CsZnPuCl6 in P312 by r2SCAN+U -> mean Bader charge (Cs) 0.91 e, mean Bader charge (Zn) 1.25 e, mean Bader charge (Pu) 2.07 e, mean Bader charge (Cl) -0.70 e
monoclinic Tl2Au2P2Se6 in C2/m, No. 12 by HSE06+SOC -> undoped carriers of each sign (900 K) 7.1e+15 per cm³
monoclinic ordered ZnGeAs0.5P1.5 in C2, No. 5, temperature: 300, grain: 50, mass of: Zn, mass: 24.3 by Boltzmann equation in r2SCAN+rVV10, with Zn's mass set to 24.3 -> mean lattice thermal conductivity in grains of 50 nm at 300 K by the Boltzmann equation in r2SCAN, with one element's mass changed 7.40 W/(m K)
orthorhombic BaZn2(BO3)2 in P212121, No. 19, conduction electrons by r2SCAN+SOC -> Seebeck coefficient at 600 K (doping 1e+18 per cm³) -489 μV/K, Seebeck coefficient at 600 K (doping 1e+19 per cm³) -293 μV/K, Seebeck coefficient at 600 K (doping 1e+20 per cm³) -122 μV/K
Ba3CaP2Br2 in Cm by r2SCAN+rVV10 -> energy above hull 26 meV/atom, cohesive energy 4.18 eV/atom, density 4.08 g/cm³
monoclinic Li2CdUCl8 in P2/m, No. 10 by r2SCAN+U -> formation energy -1.86 eV/atom
MoMnRhSi in F-43m by r2SCAN -> magnetic moment 0.52 μB/atom
rhombohedral MnTi(BO3)2 in R-3, No. 148 by r2SCAN+U -> bulk modulus 155 GPa